| Crystal | Symmetry | Functional | Remark | Result |
|---|---|---|---|---|
| monoclinic Y2S3 | #11 | MACE-MPA-0 (machine-learned potential) | - | conventional cell volume 250.4 Å³; number of atoms in the cell 10; volume per atom 25.04 Å³ |
| triclinic SrCaGe4O10 | #1 | rigid-ion Morse (force field) | doubtful | volume of the unit cell 193.9 Å³; number of formula units Z 1 |
| Ga3N2As | R3 | r²SCAN | - | conventional cell volume (hexagonal axes, 36 atoms) 531.0 Å³ |
| tetragonal ZnCdS2 | #115 | PBEsol+D3(BJ) | - | unit cell volume 84.17 Å³; number of formula units Z 1 |
| hexagonal CuAl7 | #187 | EAM (force field) | - | unit cell volume 130.3 Å³; number of atoms in the cell 8 |
| monoclinic Cd2Si2PAs3 | #5 | vdW-DF-C09 | - | unit cell volume 371.4 Å³; number of formula units Z 2 |
| orthorhombic Ba3SSe2 | #71 | LDA | - | conventional cell volume 397.6 Å³; number of atoms in the cell 12 |
| AgIn5S8 | F-43m | SevenNet-0 (machine-learned potential) | - | cell volume 1329 Å³; number of atoms in the cell 56 |
| AgInSe2 | I41/amd | PET-MAD-S 1.6 (machine-learned potential) | - | unit cell volume 362.3 Å³; number of atoms in the cell 16; volume per atom 22.64 Å³ |
| monoclinic Ca2CoRu3B4 | #5 | r²SCAN | - | unit-cell volume 277.0 Å³; number of formula units Z 2 |
| 1T-PtS2 | P-3m1 | rev-vdW-DF2 | - | volume of the unit cell (3 atoms) 54.39 Å³; volume per atom 18.13 Å³ |
| trigonal VSiC2 | #156 | PBEsol | - | cell volume V 129.6 Å³; number of formula units Z 3 |
| PdSe2 | Pa-3 | rVV10 | - | volume of the unit cell (12 atoms) 254.4 Å³; volume per atom 21.20 Å³ |
| CdHfN2 | I-42d | MS-B86bl | - | volume of the unit cell 251.9 Å³; number of atoms in the cell 16 |
| orthorhombic LaRhSn2 | #63 | r2SCAN+D3(BJ)-ATM | - | volume of the unit cell (16 atoms) 394.2 Å³; volume per atom 24.64 Å³ |
| 1T-HfS2 | P-3m1 | optB88-vdW | - | unit-cell volume (Z = 1) 66.56 Å³ |
| KTi3O6 | P21/m | r²SCAN | - | conventional cell volume 240.4 Å³; number of atoms in the cell 20 |
| tetragonal Ba2PtO2F2 | #139 | MACE-MPA-0 (machine-learned potential) | - | volume of the unit cell 252.7 Å³; number of formula units Z 2; volume per atom 18.05 Å³ |
| tetragonal CS2 | #136 | vdW-DF | - | conventional cell volume 162.9 Å³; number of atoms in the cell 6 |
| tetragonal FeBi2 | #140 | r²SCAN | - | cell volume 286.8 Å³; number of atoms in the cell 12 |
| VMo2S4 | C2/m | r²SCAN | - | unit-cell volume (Z = 2) 230.8 Å³ |
| tetragonal TiAu4Zn3 | #123 | SG4 | - | unit cell volume (Z = 1) 125.1 Å³ |
| tetragonal CrThO4 | #141 | r2SCAN+U+rVV10 | - | cell volume V (Z = 4) 344.9 Å³; volume per atom 14.37 Å³ |
| monoclinic CoO | #12 | r2SCAN+U | - | conventional cell volume 232.8 Å³; number of formula units Z 12 |
| orthorhombic NaCu2NbS4 | #40 | r2SCAN+rVV10 | - | volume of the unit cell (32 atoms) 717.8 Å³ |
| Mn8Ge | I4/mmm | PBEsol | - | volume of the conventional unit cell 197.6 Å³; number of atoms in the cell 18; volume per atom 10.98 Å³ |
| trigonal NaLiBe2P2 | #164 | MS1 | - | cell volume V 92.54 Å³; number of formula units Z 1 |
| chalcopyrite MgSiAs2 | - | HSE06 | - | unit cell volume (Z = 4) 373.2 Å³ |
| triclinic Zr27Ti26MoC54 | #2 | r²SCAN | - | unit cell volume 1254 Å³; number of atoms in the cell 108 |
| hexagonal TiZnGa | #194 | r²SCAN | - | volume of the unit cell 90.43 Å³; number of atoms in the cell 6; volume per atom 15.07 Å³ |
| geikielite (MgTiO3) | - | PBE | - | cell volume (hexagonal axes) 316.1 Å³; number of formula units Z 6 |
| SrWF6 | P312 | PET-MAD-S 1.6 (machine-learned potential) | - | volume of the unit cell (Z = 1) 135.4 Å³; volume per atom 16.92 Å³ |